We ran r2SCAN on PdPb2 with Pt substituted for 1 of the 8 Pd atoms and Zn for 2 of the 16 Pb atoms (remark: it fails the test of stability) and found that its volume change on forming from the elements is -6.70 %, its heat of formation is -0.208 eV/atom and its energy above competing phases is 0.066 eV/atom.
We ran PBEsol+DMFT on Ga2Ni2RuCuV2 [C222] and found that its electronic heat capacity coefficient γ is 20.552 mJ/(mol K²).
We ran r²SCAN+rVV10 on IO2F [P2_12_12_1] and found that its vibrational entropy (50 K) is 10.0 J/(mol K), its vibrational entropy (100 K) is 30.0 J/(mol K), its vibrational entropy (200 K) is 67.2 J/(mol K), its vibrational entropy (298 K) is 96.0 J/(mol K), its vibrational entropy (600 K) is 156.8 J/(mol K) and its vibrational entropy (1000 K) is 205.6 J/(mol K).
We ran r2SCAN on GaPt2LaSi [P4/nmm] and found that its energy above hull is 31 meV/atom, its cohesive energy is 5.68 eV/atom, its states at Fermi level is 0.50 per eV per atom, its unenhanced Sommerfeld coefficient is 5.90 mJ/(mol K²), its density is 11 g/cm³ and its formation energy with spin-orbit coupling is -1.109 eV/atom.
When AgIr3Y4 [P4/mmm] is calculated with r2SCAN, the energy above hull is 26 meV/atom, the cohesive energy is 5.83 eV/atom, the states at Fermi level is 0.50 per eV per atom, the unenhanced Sommerfeld coefficient is 9.52 mJ/(mol K²), the density is 10.41 g/cm³ and the formation energy with spin-orbit coupling is -0.724 eV/atom.
We ran r2SCAN on Zr5In3Ga [P63/mcm] and found that its energy above hull is 0.0 meV/atom, its cohesive energy is 4.76 eV/atom, its states at Fermi level is 0.70 per eV per atom, its unenhanced Sommerfeld coefficient is 14.76 mJ/(mol K²) and its density is 7.38 g/cm³.
We ran PBEsol+DMFT on Sr2CuAuO4 [P4/mmm] and found that its electronic heat capacity coefficient γ is 12.144 mJ/(mol K²).
We ran r2SCAN on FeCrAs4 [P2/m] and found that its energy above hull is 28 meV/atom, its cohesive energy is 3.45 eV/atom, its states at Fermi level is 0.36 per eV per atom, its unenhanced Sommerfeld coefficient is 5.04 mJ/(mol K²) and its density is 6.86 g/cm³.
When CrTi6Sb2 [P-62m] is calculated with r2SCAN, the energy above hull is 80 meV/atom, the cohesive energy is 4.39 eV/atom, the states at Fermi level is 0.72 per eV per atom, the unenhanced Sommerfeld coefficient is 15.30 mJ/(mol K²), the density is 6.03 g/cm³ and the formation energy with spin-orbit coupling is -0.314 eV/atom.
When Ti4GeN2S [P-6m2] is calculated with r2SCAN, the energy above hull is 41 meV/atom, the cohesive energy is 5.91 eV/atom, the states at Fermi level is 0.56 per eV per atom, the unenhanced Sommerfeld coefficient is 10.56 mJ/(mol K²) and the density is 5.39 g/cm³.
When NiCo [Pm-3m] is calculated with PBEsol+DMFT, the electronic heat capacity coefficient γ is 56.54 mJ/(mol K²).
When Pt2Mo-type Ni2Mo is calculated with PET-OMAD-S (machine-learned potential), the lowest optical phonon at the zone centre (negative if imaginary) is 164.4 cm⁻¹, the mean linear thermal expansion coefficient at 300 K is 9.239 10⁻⁶/K, the mean Grüneisen parameter at 300 K is 2.074, the heat capacity at constant pressure at 300 K is 70.41 J/(mol K) and the entropy at 298.15 K is 84.06 J/(mol K).
When ordered Ti0.2Hf0.8 [R-3m] is calculated with PBEsol+DMFT, the electronic heat capacity coefficient γ is 5.615 mJ/(mol K²).
We ran PBEsol+DMFT on Al2CrTa3C2 [P3m1] (+2% biaxial strain parallel to (0001)) and found that its electronic heat capacity coefficient γ is 9.592 mJ/(mol K²).
When PtRhMg4La2 [Amm2] is calculated with r2SCAN, the energy above hull is 0.0 meV/atom, the cohesive energy is 3.84 eV/atom, the states at Fermi level is 0.58 per eV per atom, the unenhanced Sommerfeld coefficient is 10.96 mJ/(mol K²), the density is 6.01 g/cm³ and the formation energy with spin-orbit coupling is -0.608 eV/atom.
When Ir3CeB2 [P6/mmm] is calculated with r2SCAN, the energy above hull is 5 meV/atom, the cohesive energy is 7.04 eV/atom, the states at Fermi level is 0.36 per eV per atom, the unenhanced Sommerfeld coefficient is 5.10 mJ/(mol K²), the density is 15.04 g/cm³ and the formation energy with spin-orbit coupling is -0.732 eV/atom. In the lab, Ir3CeB2 (phase not stated) shows a Sommerfeld coefficient of 43.98 mJ/(mol K²) (low-temperature specific heat).
When Pt2Nb [Immm] is calculated with PBEsol+DMFT, the electronic heat capacity coefficient γ is 4.056 mJ/(mol K²).
When PtMg7Ge2 [P3m1] is calculated with r2SCAN, the energy above hull is 68 meV/atom, the cohesive energy is 2.93 eV/atom, the states at Fermi level is 0.21 per eV per atom, the unenhanced Sommerfeld coefficient is 5.0 mJ/(mol K²), the density is 4.18 g/cm³ and the formation energy with spin-orbit coupling is -0.386 eV/atom.
When Mn2TiSb [Fm-3m] is calculated with PBEsol+DMFT, the electronic heat capacity coefficient γ is 14.716 mJ/(mol K²).
We ran a learned potential, quasi-harmonic to first order, at constant pressure, without any electrons' part, on a structure that the potential relaxed and DFT didn't on GaFe2Ti3 [Fd-3m] and found that its heat capacity at constant pressure at 300 K by a learned potential is 139.8 J/(mol K).
We ran r2SCAN on Cu6CaAs2 [P4/mmm] and found that its energy above hull is 46 meV/atom, its cohesive energy is 3.75 eV/atom, its states at Fermi level is 0.28 per eV per atom, its unenhanced Sommerfeld coefficient is 6.03 mJ/(mol K²) and its density is 6.94 g/cm³.
We ran r2SCAN on InAu4Pd5 [P4/mmm] and found that its energy above hull is 36 meV/atom, its cohesive energy is 3.90 eV/atom, its states at Fermi level is 0.29 per eV per atom, its unenhanced Sommerfeld coefficient is 6.8 mJ/(mol K²), its density is 14.47 g/cm³ and its formation energy with spin-orbit coupling is -0.238 eV/atom.
When RuPN [Pmn21] (Pm order) is calculated with PBEsol+DMFT, the electronic heat capacity coefficient γ is 0.603 mJ/(mol K²).
We ran PBEsol+DMFT on a (110)-oriented surface of Al2Ru3Ta [P4/mmm] (6.5 Å thick film) and found that its electronic heat capacity coefficient γ is 18.102 mJ/(mol K²).
When SnNiGe [F-43m] is calculated with PBEsol+DMFT, the electronic heat capacity coefficient γ is 3.012 mJ/(mol K²).
When Cu4Mg3Ge2 [P-62m] is calculated with r2SCAN, the energy above hull is 99 meV/atom, the cohesive energy is 3.27 eV/atom, the states at Fermi level is 0.36 per eV per atom, the unenhanced Sommerfeld coefficient is 7.56 mJ/(mol K²) and the density is 5.64 g/cm³.
We ran r2SCAN on Cr2Se3 [P-31c] and found that its vibrational entropy (50 K) is 13.0 J/(mol K), its vibrational entropy (100 K) is 49.0 J/(mol K), its vibrational entropy (200 K) is 113.5 J/(mol K), its vibrational entropy (298 K) is 158.5 J/(mol K), its vibrational entropy (600 K) is 243.0 J/(mol K) and its vibrational entropy (1000 K) is 306.0 J/(mol K). Experimentally, Cr2Se3 (γ) has a standard entropy of 178 J/(mol K) (298.15 K).
When Pa3SrBa4O12 [Im-3m] is calculated with r2SCAN, the energy above hull is 44 meV/atom, the cohesive energy is 6.62 eV/atom, the states at Fermi level is 0.66 per eV per atom, the unenhanced Sommerfeld coefficient is 31.2 mJ/(mol K²), the density is 7.00 g/cm³ and the formation energy with spin-orbit coupling is -3.476 eV/atom.
When Ca2LaRuO6 [Pc] is calculated with r2SCAN, the isochoric heat capacity (50 K) is 32 J/(mol K), the isochoric heat capacity (100 K) is 87 J/(mol K), the isochoric heat capacity (200 K) is 163 J/(mol K), the isochoric heat capacity (298 K) is 200 J/(mol K), the isochoric heat capacity (600 K) is 235 J/(mol K) and the isochoric heat capacity (1000 K) is 244 J/(mol K).
We ran r²SCAN+U on quadruple perovskite Fe4Cu3TmO12 [Im-3] and found that its isochoric heat capacity (50 K) is 50 J/(mol K), its isochoric heat capacity (100 K) is 144 J/(mol K), its isochoric heat capacity (200 K) is 296 J/(mol K), its isochoric heat capacity (298 K) is 380 J/(mol K), its isochoric heat capacity (600 K) is 462 J/(mol K) and its isochoric heat capacity (1000 K) is 486 J/(mol K).
When GaRu2Cr [Fm-3m] (constrained to the CrMn2Ga lattice) is calculated with PBEsol+DMFT, the electronic heat capacity coefficient γ is 24.464 mJ/(mol K²).
We ran PBEsol+DMFT on InTi4SiC2 [P-6m2] and found that its electronic heat capacity coefficient γ is 7.592 mJ/(mol K²).